vdW-DF gives rhombohedral LiScHf2O6 (space group #146) a volume of the conventional unit cell (hexagonal axes, Z = 3) of 369.3 Å³ and a volume per atom of 12.31 Å³. r²SCAN predicts that monoclinic La7Rh2Te2 (space group #8) has a volume of the conventional unit cell (Z = 2) of 698.1 Å³. r²SCAN gives trigonal KInSbH (space group #156) a volume of the conventional unit cell of 112.2 Å³ and a number of formula units Z of 1. GGA-PBEsol gives orthorhombic Sc4CSeS2 (space group #65) a volume of the conventional unit cell of 263.8 Å³ and a number of atoms in the cell of 16. r²SCAN+rVV10 predicts that orthorhombic KYZrS4 (space group #51) has a volume of the conventional unit cell of 394.7 Å³ and a number of formula units Z of 2. r²SCAN-L gives triclinic CuAgCdSnS2Se2 (space group #1) a volume of the conventional unit cell (Z = 1) of 197.7 Å³. r²SCAN+rVV10 gives Cs2Si2Se5 (space group C2/c) a volume of the conventional unit cell of 2427 Å³ and a number of atoms in the cell of 72. r²SCAN gives CaMgGe2N4 (space group I-4) a volume of the conventional unit cell of 199.0 Å³, a number of atoms in the cell of 16 and a volume per atom of 12.44 Å³. r²SCAN+rVV10 gives monoclinic Np2BrCl5 (space group #6) a volume of the conventional unit cell of 207.4 Å³, a number of formula units Z of 1 and a volume per atom of 25.93 Å³. MS-B86bl gives tetragonal NbZn2Al (space group #123) a volume of the conventional unit cell of 60.38 Å³, a number of atoms in the cell of 4 and a volume per atom of 15.10 Å³. GGA-PBEsol predicts that rhombohedral Ba2PdCu (space group #160) has a volume of the conventional unit cell (hexagonal axes) of 418.4 Å³, a number of formula units Z of 3 and a volume per atom of 34.87 Å³. r²SCAN gives tetragonal Zr2NiGa8 (space group #123) a volume of the conventional unit cell of 180.7 Å³, a number of formula units Z of 1 and a volume per atom of 16.43 Å³. PET-OMat-S (machine-learned potential) gives beta-brass (CuZn) (space group Pm-3m) a volume of the conventional unit cell (Z = 1) of 25.92 Å³. GGA-PBE gives CoPt3Al6 (space group P3m1) a volume of the conventional unit cell (Z = 1) of 156.6 Å³. r²SCAN gives kesterite Cu2ZnGeTe4 a volume of the conventional unit cell (Z = 2) of 435.0 Å³. GGA-PBEsol predicts that rhombohedral GaAlNAs (space group #160) has a volume of the conventional unit cell (hexagonal axes, Z = 3) of 198.1 Å³. r²SCAN gives orthorhombic CoAlCrS4 (space group #74) a volume of the conventional unit cell (Z = 4) of 490.6 Å³. PBE+D3 predicts that BaNd2ZnO5 (space group I4/mcm) has a volume of the conventional unit cell (36 atoms) of 529.6 Å³ and a volume per atom of 14.71 Å³. r²SCAN predicts that L12 ScGa3 has a volume of the conventional unit cell (Z = 1) of 67.56 Å³. GGA-PBEsol gives Mo3RuCN (space group Imm2) a volume of the conventional unit cell (12 atoms) of 141.4 Å³. r²SCAN predicts that hexagonal Rh3Sn2Bi (space group #191) has a volume of the conventional unit cell (Z = 1) of 119.5 Å³ and a volume per atom of 19.91 Å³. r²SCANh gives Ag2SnTe2Se (space group Cmc21) a volume of the conventional unit cell of 756.5 Å³ and a number of atoms in the cell of 24. r²SCAN+rVV10 gives monoclinic Cs3TmBi2S6 (space group #12) a volume of the conventional unit cell (24 atoms) of 703.7 Å³. r²SCAN gives tetragonal LuZrIrZn (space group #129) a volume of the conventional unit cell of 152.5 Å³ and a number of formula units Z of 2.